Calculated properties

At the DFT (r2SCAN) level, Al₂CaP₂ [P6₃/mmc, #194] shows a field gradient Vzz (Ca) of -0.043 ×10²¹ V/m², a field gradient's asymmetry (Ca) of 0.00, a quadrupole coupling size (Ca) of 0.043 MHz, a highest NQR line (Ca) of 0.009 MHz, a field gradient Vzz (Al) of -2.76 ×10²¹ V/m² and a field gradient's asymmetry (Al) of 0.00.
At the DFT (r2SCAN) level, Zn₂NaRb₃F₈ [P3̄m1, #164] shows a field gradient Vzz (Na) of -0.75 ×10²¹ V/m², a field gradient's asymmetry (Na) of 0.00, a quadrupole coupling size (Na) of 1.87 MHz, a highest NQR line (Na) of 0.937 MHz, a field gradient Vzz (Zn) of -4.21 ×10²¹ V/m² and a field gradient's asymmetry (Zn) of 0.00.
At the DFT (r2SCAN) level, La4IrSn2 [C2/m] shows a field gradient Vzz (Sn) of 20.3 ×10²¹ V/m² and a field gradient's asymmetry (Sn) of 0.12.
At the DFT (r2SCAN) level, YRh4B4 [P42/n] shows a field gradient Vzz (Y) of 7.82 ×10²¹ V/m², a field gradient's asymmetry (Y) of 0.00, a field gradient Vzz (Rh) of 4.07 ×10²¹ V/m², a field gradient's asymmetry (Rh) of 0.64, a field gradient Vzz (B) of 1.26 ×10²¹ V/m² and a field gradient's asymmetry (B) of 0.60.
At the DFT (r2SCAN) level, ZnCaRbF₆ [Imma, #74] shows a field gradient Vzz (Rb) of 2.65 ×10²¹ V/m², a field gradient's asymmetry (Rb) of 0.28, a quadrupole coupling size (Rb) of 8.55 MHz, a highest NQR line (Rb) of 4.33 MHz, a field gradient Vzz (Ca) of -5.04 ×10²¹ V/m² and a field gradient's asymmetry (Ca) of 0.15.
According to r2SCAN+U, KLiCeI5 [C2/c] has a field gradient Vzz (K) of 1.60 ×10²¹ V/m², a field gradient's asymmetry (K) of 0.57, a quadrupole coupling size (K) of 2.33 MHz, a highest NQR line (K) of 1.23 MHz, a field gradient Vzz (Li) of 0.017 ×10²¹ V/m² and a field gradient's asymmetry (Li) of 0.66.
According to r2SCAN+rVV10, Sn₃Te₂Se [C2/c, #15] has a field gradient Vzz (Se) of 2.99 ×10²¹ V/m² and a field gradient's asymmetry (Se) of 0.44.
At the r2SCAN+rVV10 level, HI₈ [P1̄, #2] shows a field gradient Vzz (H) of 0.41 ×10²¹ V/m², a field gradient's asymmetry (H) of 0.21, a quadrupole coupling size (H) of 0.028 MHz and a highest NQR line (H) of 0.023 MHz.